Computed values

## Zr₂Pt (I4/mcm, tetragonal)
r2SCAN results
remark: metallic, and in good metals electrons carry most of the heat
Pugh's ductility index (B/G): 5.57
longitudinal acoustic velocity: 4.22 km/s
shear wave velocity: 1.61 km/s
Debye velocity: 1.82 km/s
T_D: 199 K
minimum lattice thermal conductivity: 0.56 W/mK

## Ca₃ZnGe₃ (C2/m, monoclinic)
r2SCAN results
remark: metallic, and in good metals electrons carry most of the heat
Pugh's ductility index (B/G): 1.35
longitudinal acoustic velocity: 5.07 km/s
shear wave velocity: 3.09 km/s
Debye velocity: 3.42 km/s
T_D: 359 K
minimum lattice thermal conductivity: 0.78 W/mK

## AgAlSnTe4 (I-4)
r2SCAN+rVV10 results
Pugh's ductility index (B/G): 2.00
longitudinal acoustic velocity: 3.03 km/s
shear wave velocity: 1.66 km/s
Debye velocity: 1.85 km/s
T_D: 172 K
minimum lattice thermal conductivity: 0.34 W/mK

## PTeCl₉ (Ima2, orthorhombic)
r2SCAN+rVV10 results
Pugh's ductility index (B/G): 2.17
longitudinal acoustic velocity: 2.91 km/s
shear wave velocity: 1.56 km/s
Debye velocity: 1.74 km/s
T_D: 171 K
minimum lattice thermal conductivity: 0.37 W/mK

## CaPt₄In₆ (P6̄m2, hexagonal)
r2SCAN results
remark: metallic, and in good metals electrons carry most of the heat
Pugh's ductility index (B/G): 4.40
longitudinal acoustic velocity: 3.65 km/s
shear wave velocity: 1.52 km/s
Debye velocity: 1.72 km/s
T_D: 187 K
minimum lattice thermal conductivity: 0.49 W/mK

## LaYPd₅Ge₂ (P4/mmm, tetragonal)
r2SCAN results
remark: metallic, and in good metals electrons carry most of the heat
Pugh's ductility index (B/G): 3.19
longitudinal acoustic velocity: 4.32 km/s
shear wave velocity: 2.03 km/s
Debye velocity: 2.29 km/s
T_D: 258 K
minimum lattice thermal conductivity: 0.67 W/mK

## YMg₃Pd₄ (P4/mmm, tetragonal)
r2SCAN results
remark: metallic, and in good metals electrons carry most of the heat
Pugh's ductility index (B/G): 2.90
longitudinal acoustic velocity: 4.53 km/s
shear wave velocity: 2.20 km/s
Debye velocity: 2.47 km/s
T_D: 285 K
minimum lattice thermal conductivity: 0.74 W/mK

## BaMgH₄ (Cmcm, orthorhombic)
r2SCAN results
Pugh's ductility index (B/G): 1.20
longitudinal acoustic velocity: 4.81 km/s
shear wave velocity: 3.02 km/s
Debye velocity: 3.33 km/s
T_D: 416 K
minimum lattice thermal conductivity: 1.1 W/mK

## Sr3MgIr2O9 (P-3m1)
r2SCAN results
remark: metallic, and in good metals electrons carry most of the heat
Pugh's ductility index (B/G): 1.90
longitudinal acoustic velocity: 6.08 km/s
shear wave velocity: 3.38 km/s
Debye velocity: 3.77 km/s
T_D: 486 K
minimum lattice thermal conductivity: 1.3 W/mK

## LaScCu2Ge2 (P-3m1)
r2SCAN results
remark: metallic, and in good metals electrons carry most of the heat
Pugh's ductility index (B/G): 1.60
longitudinal acoustic velocity: 5.15 km/s
shear wave velocity: 3.01 km/s
Debye velocity: 3.33 km/s
T_D: 372 K
minimum lattice thermal conductivity: 0.87 W/mK

## CsAgO (I4/mmm, tetragonal)
r2SCAN+rVV10 results
Pugh's ductility index (B/G): 2.71
longitudinal acoustic velocity: 2.71 km/s
shear wave velocity: 1.35 km/s
Debye velocity: 1.51 km/s
T_D: 151 K
minimum lattice thermal conductivity: 0.34 W/mK

## MoNiB (Pnma, orthorhombic)
r2SCAN results
remark: metallic, and in good metals electrons carry most of the heat
Pugh's ductility index (B/G): 1.89
longitudinal acoustic velocity: 7.67 km/s
shear wave velocity: 4.27 km/s
Debye velocity: 4.76 km/s
T_D: 653 K
minimum lattice thermal conductivity: 1.9 W/mK

## Ag6HfF12 (R-3)
r2SCAN results
remark: metallic, and in good metals electrons carry most of the heat
Pugh's ductility index (B/G): 6.11
longitudinal acoustic velocity: 3.48 km/s
shear wave velocity: 1.28 km/s
Debye velocity: 1.45 km/s
T_D: 174 K
minimum lattice thermal conductivity: 0.55 W/mK

## VPt9Ga2 (P4/mmm)
r2SCAN results
remark: metallic, and in good metals electrons carry most of the heat
Pugh's ductility index (B/G): 2.85
longitudinal acoustic velocity: 4.44 km/s
shear wave velocity: 2.17 km/s
Debye velocity: 2.44 km/s
T_D: 295 K
minimum lattice thermal conductivity: 0.81 W/mK

## Mn5Al (Cmmm)
r2SCAN results
remark: metallic, and in good metals electrons carry most of the heat
Pugh's ductility index (B/G): 1.72
longitudinal acoustic velocity: 5.19 km/s
shear wave velocity: 2.97 km/s
Debye velocity: 3.30 km/s
T_D: 401 K
minimum lattice thermal conductivity: 1.0 W/mK

## C₆H₁₃NO₃ (P1̄, triclinic)
r2SCAN+rVV10 results
Pugh's ductility index (B/G): 1.94
longitudinal acoustic velocity: 3.76 km/s
shear wave velocity: 2.08 km/s
Debye velocity: 2.31 km/s
T_D: 346 K
minimum lattice thermal conductivity: 1.1 W/mK